{"compound": "HfTiMnFe", "space_group": "F-43m", "method": "DFT (r2SCAN)", "400–700 nm absorption cross section per volume of a sphere in water in the small-particle limit [μm²/μm³]": 16, "700–1350 nm absorption cross section per volume of a sphere in water in the small-particle limit [μm²/μm³]": 8.4}
{"compound": "Sc2PtS", "space_group": "Cmcm", "method": "DFT (r2SCAN)", "400–700 nm absorption cross section per volume of a sphere in water in the small-particle limit [μm²/μm³]": 16, "700–1350 nm absorption cross section per volume of a sphere in water in the small-particle limit [μm²/μm³]": 12}
{"compound": "HoAsS", "space_group": "Pnma", "method": "DFT (r2SCAN)", "400–700 nm absorption cross section per volume of a sphere in water in the small-particle limit [μm²/μm³]": 16, "700–1350 nm absorption cross section per volume of a sphere in water in the small-particle limit [μm²/μm³]": 3.2}
{"compound": "Ag2ZnGa2", "space_group": "Cmc21", "method": "DFT (r2SCAN)", "400–700 nm absorption cross section per volume of a sphere in water in the small-particle limit [μm²/μm³]": 10, "700–1350 nm absorption cross section per volume of a sphere in water in the small-particle limit [μm²/μm³]": 2.6}
{"compound": "Sr2CaAu2", "space_group": "P4/mbm", "method": "DFT (r2SCAN)", "400–700 nm absorption cross section per volume of a sphere in water in the small-particle limit [μm²/μm³]": 53, "700–1350 nm absorption cross section per volume of a sphere in water in the small-particle limit [μm²/μm³]": 5.4}
{"compound": "Y2Ir12Si7", "space_group": "P-3", "method": "DFT (r2SCAN)", "400–700 nm absorption cross section per volume of a sphere in water in the small-particle limit [μm²/μm³]": 12, "700–1350 nm absorption cross section per volume of a sphere in water in the small-particle limit [μm²/μm³]": 3.6}
{"compound": "Ba3Pt8Zn", "space_group": "R3m", "method": "DFT (r2SCAN)", "400–700 nm absorption cross section per volume of a sphere in water in the small-particle limit [μm²/μm³]": 15, "700–1350 nm absorption cross section per volume of a sphere in water in the small-particle limit [μm²/μm³]": 5.1}
{"compound": "NbPt2Se3", "space_group": "P21/m", "method": "r2SCAN+rVV10", "400–700 nm absorption cross section per volume of a sphere in water in the small-particle limit [μm²/μm³]": 11, "700–1350 nm absorption cross section per volume of a sphere in water in the small-particle limit [μm²/μm³]": 5.4}